| crystal | space group | system | functional | remark | result |
|---|---|---|---|---|---|
| Sr3Au2Zn4 | C2/m | - | r²SCAN | - | stiffness coefficient c11 61.6 GPa; stiffness coefficient c12 43.1 GPa; stiffness coefficient c13 30.3 GPa; stiffness coefficient c22 80.3 GPa; stiffness coefficient c23 43.1 GPa; stiffness coefficient c33 66.3 GPa |
| β-PtO2 | - | (1 0 0) surface plane, 11.2 Å film | r²SCAN | - | γ_surf 1.96 J m-2 |
| film of TiC on BeTe(001) | - | - | r²SCAN with HSE06 band edges | this method failed a lab check: a barrier's change between two contacts on one III–V crystal; this method failed a lab check: a barrier's change between two nitrides or other such compounds on Si or Ge | n-type Schottky barrier height 1.24 eV; p-type Schottky barrier height 1.17 eV |
| GaAu3Sr2 | Fmmm | - | r²SCAN | - | gallium electric field gradient (V_zz) 11.4 ×10²¹ V/m²; (V_xx − V_yy)/V_zz at the Ga site 0.11; Ga quadrupolar coupling constant C_Q (absolute value) 47.1 MHz; frequency of the uppermost Ga NQR line 23.6 MHz |
| Cd2K2STeSe | Cm | -0.75% biaxial strain in the (001) plane | CHGNet 0.3.0 (machine-learned potential) | - | strain-induced change in total energy 0.163 meV atom⁻¹; avg. in-plane stress (+ = tension) -0.114 GPa |
| GaMgF5 | C2221 | at 600 K | r²SCAN | - | κ_L 3.1 W m-1 K-1; isotopically pure κ_ph 3.1 W m-1 K-1; lattice thermal conductivity κ_L for 100 nm grains 2.6 W m-1 K-1; lattice thermal diffusivity α_L 0.86 mm²/s; C_V/V 3.57 MJ/(m³ K); heat-capacity-weighted anharmonic phonon linewidth as a percentage of frequency 4.7 |
| ReSrF6 | R-3 | - | vdW-DF | - | magnetic moment per atom 0.38 Bohr magnetons per atom |
| Ga3CoNb2 | P63/mmc | - | r²SCAN | - | logarithmic volume derivative of the magnetic moment 1.94; bulk modulus 173 GPa |